First-principles data

Crystal	Symmetry	System	Theory	Remark	Result
Ba₅SiAt₄	I4/m	-	r2SCAN+rVV10	-	electronic density of states N(EF) with SO coupling 0.52 per eV per atom
rhombohedral barium bismuthate	-	uniaxial strain ∥ [0001]: -0.8%	r²SCAN	-	min. optical phonon freq. at Γ (imag. as negative) 17.29 cm⁻¹
Zr₃S₂Se₄	P3m1	-	r2SCAN+D3(BJ)	-	min. optical phonon freq. at Γ (imag. as negative) 21.79 cm⁻¹
Nb2CoNi3	P63/mmc	Fe substituting for Co, 1 in 6	r²SCAN	-	substitution energy E_sub -0.01 eV
La₈CoIn₃	P6₃mc	-	r²SCAN	-	shortest La–Co bond length 2.84 angstrom; shortest La–In bond length 3.27 angstrom
Cu(111) in contact with Ca-ended CaZrO₃(010) (orthorhombic perovskite type)	-	-	r2SCAN+rVV10 with HSE06 band edges	-	barrier height ΦBn 2.23 eV
Ti₂InB₂	P6̄m2	-	linear response in r2SCAN	-	EPC constant λ 0.16
Y3Si2O6Cl5	C2/m	-	HSE	-	theoretical electronic band gap 6.14 eV
La4HF3Cl8	Imm2	at 1.5 GPa	HSE06+D3	-	cell length a 4.102 angstrom; unit-cell parameter b 24.80 angstrom; lattice constant c 7.128 angstrom; mass per unit volume 4.109 g/cm^3; mean nearest-neighbour distance 2.642 angstrom; minimum first-shell distance around H 2.317 angstrom
Sc₄STe₅	P1̄	As dopant on a Te site (site 1 of 3), 1 of 15 replaced	PET-OMat-S (machine-learned potential)	-	substitution energy E_sub 0.71 eV
Ti(0001) on Ti2N(110) (anti-rutile structure)	-	-	r2SCAN+rVV10	-	interface separation energy 4.40 J m⁻²; adhesion work (no more than twice the surface energy of the metal) 4.40 J m⁻²; angle of contact 34 deg; interfacial distance 1.52 angstrom
L12 FePt3	Pm-3m	dilute Mn solute	r²SCAN	it replaces Fe	enthalpy of solution at saturation 0.04 eV; volume difference relative to the pure host 1.3 Å³ per solute atom; magnetic moment of the solute atom 4.2 Bohr magnetons
Ag₃BiTe₄	Pmn2₁	-	r2SCAN+rVV10	-	formation energy 0.02 eV atom⁻¹
Ti₇MoN₈	Fm3̄m	-	r²SCAN	-	formation energy -1.74 eV atom⁻¹
Zr₅Pd₄Zn	P4/mmm	-	r²SCAN	-	EFG tensor eigenvalue Vzz for Zn 0.77 ×10²¹ V/m²; EFG asymmetry parameter η at the Zn site 0.00; magnitude of CQ(Zn) 2.26 MHz; frequency of the uppermost Zn NQR line 0.677 MHz
NbMoNi6	Pmm2	-	r²SCAN	-	interband ε2 at 3 eV 27; interband ε2 at 5 eV 8.9